Simulation summary

Fm-3m La(100)/I4_1md NbAs(001) / r²SCAN+rVV10 / shortest distance across: 3.19 Å
PaAmO4 (P4/mmm) / r2SCAN / magnetic moment: 0.00 μB/atom
ordered Hf0.5Zr0.5O2 (No. 7), vacancy–vacancy defect pair (v_{O}–v_{Zr}), atomically ordered alloy / HSE06 (remark: the host may rearrange around v_O–v_Zr(0); v_Zr(0) can rearrange into a lower defect; the host may rearrange around v_Zr(0); v_Zr can rearrange into a lower defect) / binding energy (positive if they attract) (between neutral defects): 6.37 eV
(001)-oriented Bi15Po2O16Cl15 surface (No. 99) / r²SCAN+rVV10 / surface energy: 0.26 J/m2
RbVSe2 (Fddd) / r²SCAN+rVV10 and HSE06 / electronic permittivity: 5.42 / ionic permittivity: 2.67 / refractive index: 2.33 / birefringence: 0.864 / reflectance below the gap: 0.159 / electronic polarisability: 17.2 Å³ per formula unit
BiAu2Pd3 (No. 164) / r2SCAN / permittivity at 633 nm (ε1): -0.58 / permittivity at 633 nm (ε2): 18
SrLa2Cu2ZnTe3Se3 (Cm), (010) surface / r²SCAN+rVV10 / surface energy: 0.58 J/m2
ZnAg2SiS4 (No. 7), missing Ag atom, on the 2a site, fractional coordinates 0, 0.15, 0 / HSE06 / transition level above valence band (0/-1): 0.17 eV / transition level below conduction band (0/-1): 2.78 eV
Nb3CN2 (No. 187), F incorporated on the N sublattice (site 2 of 3), substituted fraction x = 1/16 / SevenNet-l3i5 (machine-learned potential) / substitution energy: -0.26 eV
Ga2In2Ba (No. 139) / r2SCAN / mean Bader basin volume (Ba): 28.8 Å³ / mean Bader basin volume (In): 28.1 Å³ / mean Bader basin volume (Ga): 24.3 Å³
Al3Ru4Si (No. 123) / r2SCAN / bulk modulus: 236 GPa
HoFe3B2 (P6/mmm) / r²SCAN+rVV10 / formation energy: -0.27 eV/atom
Al4BAs5 (R3m) / GFN1-xTB (tight binding) / bulk modulus: 79 GPa
(11-20)-oriented NiPt3 surface (No. 166), film thickness 4.1 Å / PBEsol+DMFT / largest lasting moment of a d shell in the paramagnet: 0.781 μB / largest instantaneous moment of a d shell: 1.063 μB
As2Se2S (No. 166), holes in the valence band / HSE06+SOC / Seebeck coefficient at 300 K (doping 1e+18 per cm³): 511 μV/K / Seebeck coefficient at 300 K (doping 1e+19 per cm³): 325 μV/K / Seebeck coefficient at 300 K (doping 1e+20 per cm³): 178 μV/K / Seebeck coefficient at 300 K (doping 1e+21 per cm³): 56 μV/K
magnesium dimolybdate (MgMo2O7) (No. 14), n-type carriers / r²SCAN+SOC / Seebeck coefficient at 900 K (doping 1e+18 per cm³): -799 μV/K / Seebeck coefficient at 900 K (doping 1e+19 per cm³): -600 μV/K / Seebeck coefficient at 900 K (doping 1e+20 per cm³): -402 μV/K / Seebeck coefficient at 900 K (doping 1e+21 per cm³): -203 μV/K
I4/mmm In(110) on I-42d ZnGeP2(100) / r²SCAN+rVV10 (remark: this method failed a lab check: work of separation) / work of separation: 1.32 J/m²
MnSO4F (No. 15) / r²SCAN+U / density: 3.41 g/cm³ / energy above competing phases: 16 meV/atom
orpiment (arsenic trisulfide) / r²SCAN+rVV10 / formation energy: -0.17 eV/atom [experiment: formation enthalpy = -96.2 kJ/mol, or -0.199 eV/atom (orpiment, 298.15 K)]
Ga3Pt2Ca3 (No. 63) / r2SCAN / reflectance (450 nm): 47 % / reflectance (550 nm): 49 % / reflectance (633 nm): 52 % / reflectance (650 nm): 53 %
InAlAsP (P2221) / r²SCAN+D3(BJ) (remark: doubtful: it includes the strain energy of another functional's geometry) / formation energy: -0.50 eV/atom
TiCuGaSi (P4/nmm) / r2SCAN / field gradient Vzz (Si): 4.33 ×10²¹ V/m² / field gradient's asymmetry (Si): 0.00
RuCrCoO6 (No. 102) / r²SCAN+U / resistivity times mean free path along worst axis: 305 ×10⁻¹⁶ Ω m² / spin polarisation of current: 75 %
Sr2GeN2 (No. 64) / r2SCAN / shear modulus: 38.3 GPa / Young's modulus: 96.5 GPa / Poisson ratio: 0.26 / density: 4.87 g/cm³ / hydrostatic bulk modulus: 66.6 GPa / universal anisotropy index: 0.24
Ge(Se1−xSx)2 (x = 0.25) (No. 43), random-alloy phase / r²SCAN+rVV10 / volume: 28.2 Å³/atom
C7H5Br2NO2 (P-1) / r²SCAN+rVV10 shifted to the HSE06 gap / onset of direct absorption at 1 per μm: 3.72 eV / computed onset above band gap: 0.07 eV / onset of direct absorption at 10 per μm: 3.79 eV / direct absorption at 589 nm: 0.00 per μm / efficiency of an ideal solar cell 0.5 μm thick by direct absorption: 0.5 %
C5H8N4O6 (P-1) / r²SCAN+rVV10 / elastic constant (C45): 2.8 GPa / elastic constant (C46): -3.8 GPa / elastic constant (C56): -1.9 GPa
GaAuBa3 (No. 12) / r2SCAN / net spin moment (with spin-orbit coupling): 0.23 μB per formula unit
AgBaNaGeS4 (No. 82) / PBEsol / bulk modulus: 43 GPa
La6UO12 (R-3), at 600 K / r2SCAN / median free path (heat carriers): 20 nm / median speed (heat carriers): 2.7 km/s / median lifetime (heat carriers): 7.2 ps
AuAgSe4 (No. 11) / r²SCAN+rVV10 / interband ε2 (0.5 eV): 0.00 / interband ε2 (0.75 eV): 0.24 / interband ε2 (1 eV): 2.3 / interband ε2 (1.25 eV): 8.6 / interband ε2 (1.5 eV): 15 / interband ε2 (2 eV): 14
GaAl3N4 (Pmn21), O on N's site, site 4b at 0.24 0.66 0.38 / r²SCAN with HSE06 band edges / unpaired electrons (charge +1): 0.00 / unpaired electrons (charge 0): 1 / unpaired electrons (charge -1): 0.00